DFT results

When BaYFeO4 (Pnma) is calculated with r2SCAN+U, the conduction-band effective mass is 8.00 m_0. When RbNaS (P4/nmm) is calculated with r2SCAN+rVV10, the rms atomic displacement of rubidium per Cartesian direction at 0 K is 0.055 Å, the rms atomic displacement of sodium per Cartesian direction at 0 K is 0.068 Å and the rms atomic displacement of sulfur per Cartesian direction at 0 K is 0.060 Å. We ran hybrid DFT (HSE06) on a substitutional Si impurity at the C site (next to 6 Ti) in Ti3TaGa2C2 (P3m1) (1 in 8) and found that its energy of substitution is 3.88 eV. We ran DFT (r2SCAN) on orthorhombic silver(I) chromate and found that its conduction-band effective mass is 5.40 m_0. When the (001) surface of Ti4VN4 (I4/m) (6.3 Å film) is calculated with PBEsol+SOC, the magnetization M is 0.09 μ_B/atom. When gadolinium antimonide (100) on an YAG(100) substrate is calculated with r2SCAN+rVV10 (remark: this method failed a lab check: work of separation), the W_sep is 1.10 J m⁻². We ran DFT (r2SCAN) on TiNb2 (I4/mmm) and found that its avg. Bader charge (Ti) is 0.81 e and its avg. Bader charge (Nb) is -0.40 e. When Sn(NH3)ICl (P1) (start: r²SCAN) is calculated with GW (G0W0 from r2SCAN), the theoretical band gap is 4.44 eV. We ran DFT (r2SCAN) on Ba3SrRu2O9 (P-3m1) (at 300 K) and found that its ω at 50% κph accumulation (100 nm grains) is 72 1/cm and its ω at 90% κph accumulation (100 nm grains) is 300 1/cm. When a (001)-oriented surface of BaY2S4 (Pnma) (outermost layer S, subsurface BaS) is calculated with r2SCAN+rVV10, the occupied surface-state energy relative to the VBM is 0.14 eV and the mean tensile surface stress (τ11 + τ22)/2 is 0.3 N/m. We ran DFT (r2SCAN) on Po2Te (C2) and found that its density is 8.03 g/cc, its E_hull (compound itself excluded from the hull) is -15 meV per atom and its cohesive energy of the solid is 2.24 eV/atom. When Sn substituting for In (site 1 of 2) in InGaAs2 (I-42m) (1 in 8) is calculated with DFT (r2SCAN), the unit-cell edge length a is 5.916 Å, the cell length c is 23.57 Å, the mean dopant–neighbour distance over the 4 closest atoms is 2.665 Å and the volume change per atom is 1.046 %. When HfFeRh4Zn2 (P4/mmm) is calculated with DFT (r2SCAN), the mean Bader basin volume V_Bader of Hf is 11.8 Å^3, the mean Bader basin volume V_Bader of Fe is 10.5 Å^3, the mean Bader basin volume V_Bader of Rh is 17.2 Å^3 and the mean Bader basin volume V_Bader of Zn is 11.1 Å^3. We ran hybrid DFT (HSE06) on a substitutional C impurity at the As site adjacent to the Ga vacancy in GaAs (gallium(III) arsenide) (remark: C_As–v_Ga(0) can rearrange into a lower defect; the host may rearrange around C_As–v_Ga(0); C_As–v_Ga can rearrange into a lower defect; shallow levels aren't counted) and found that its most positive stable net charge is 0 e. We ran r2SCAN + spin-orbit coupling on holes in CaBO2(OH) (P21/c) and found that its max. power factor/τ (T = 300 K) is 17 ×10¹⁰ W/(m K² s), its max. power factor/τ (T = 600 K) is 26 ×10¹⁰ W/(m K² s) and its max. power factor/τ (T = 900 K) is 25 ×10¹⁰ W/(m K² s). We ran r2SCAN+U on TiTa2O6 (P42/mnm) and found that its dν/dP of the highest-wavenumber mode is 2.8 cm-1/GPa, its Grüneisen parameter γi of the highest-wavenumber mode is 0.67, its minimum Grüneisen coefficient of vibrational modes with wavenumbers of at least 50 cm-1 is -5.4 and its bulk modulus B is 199 GPa. When conduction-band electrons in NH4BAsO4F (Cc) is calculated with HSE06 + spin-orbit coupling, the thermopower at 300 K for a doping level of 1e+18 cm⁻³ is -433 μV/K, the thermopower at 300 K for a doping level of 1e+19 cm⁻³ is -240 μV/K, the thermopower at 300 K for a doping level of 1e+20 cm⁻³ is -87 μV/K and the thermopower at 300 K for a doping level of 1e+21 cm⁻³ is -20 μV/K. We ran hybrid DFT (HSE06) on C2H9GaN2 (Cc) and found that its theoretical minimum direct energy gap is 5.31 eV and its theoretical Eg^SOC is 5.29 eV. We ran hybrid DFT (HSE06) on Pd2CuGa (P4/mmm) (+0.8% biaxial strain in the (001) plane) and found that its theoretical band gap is 0.00 eV. When Cu2GeSeS2 (Imm2) is calculated with DFT (r2SCAN), the phonon mean free path at 50% cumulative lattice thermal conductivity at 300 K (BTE, r2SCAN) is 96.6 nm and the four-phonon (4ph) share of scattering among the phonons responsible for heat transport at 300 K from the Peierls–Boltzmann equation in r2SCAN is 13.7 %. We ran DFT (r2SCAN) on ZrMnSn (P63/mmc) and found that its magnetization M is 1.14 μ_B/atom. When anti-CdI2-type dititanium oxide is calculated with DFT (r2SCAN), the cell volume per atom is 12.1 Å³/atom. When Ca4Ag3In (R-3m) is calculated with DFT (r2SCAN), the Fermi-level density of states is 0.44 per eV per atom. We ran hybrid DFT (HSE06) on a random alloy of MgTa0.214Bi1.786O6 (P42/mnm) and found that its theoretical band gap is 1.32 eV.